Computed values

Task: estimate the r2SCAN result for CoIr6Pt (C2/m).
Answer: total spin moment 2.51 μB per formula unit

Task: estimate the r2SCAN result for Cs3Mn3InAsF9 (C222).
Answer: total spin moment 0.00 μB per formula unit

Q: What does LDA give for IrMn (P4/mmm) (remark: other calculations of this phase find no net moment)?
A: The total spin moment is 0.77 μB per formula unit.

Task: estimate the r2SCAN result for CsCo(CO3)2 (R-3).
Answer: total spin moment 0.00 μB per formula unit

Q: What does r2SCAN+rVV10 give for YBiO4 (P2/c)?
A: The total spin moment is 0.00 μB per formula unit.

Task: estimate the LDA result for MoReS3Se (P3m1).
Answer: total spin moment 0.00 μB per formula unit

Q: What does r2SCAN give for Zn4TeSe2S (I-42m)?
A: The total spin moment is 0.00 μB per formula unit.

Task: estimate the r2SCAN+rVV10 result for Si4B6O17 (C2).
Answer: total spin moment 0.00 μB per formula unit

Q: What does r2SCAN give for Li4CuGaSe4 (P2_1/m)?
A: The total spin moment is 0.00 μB per formula unit.

Task: estimate the PBE result for YZrAu2 (Fm-3m).
Answer: total spin moment 0.00 μB per formula unit

Q: What does r2SCAN give for Ba2SnSi2O8 (P4bm)?
A: The total spin moment is 0.00 μB per formula unit.

Q: What does WC give for chromium(III) telluride (Cr2Te3) (R-3)?
A: The total spin moment is 6.06 μB per formula unit.

Task: estimate the HSE06 result for Sm2CuMnO6 (P21/c) (remark: 4f moments left out).
Answer: total spin moment 4.0 μB per formula unit

Q: What does r2SCAN give for Ba4UN4 (C2) (remark: the magnetic order is undecided)?
A: The total spin moment is 0.00 μB per formula unit.

Q: What does r2SCAN+rVV10 give for Bi2OCl2F2 (P-1)?
A: The total spin moment is 0.00 μB per formula unit.

Task: estimate the r2SCAN result for Hf6Ti20FeC27 (Fm-3m).
Answer: total spin moment 2.53 μB per formula unit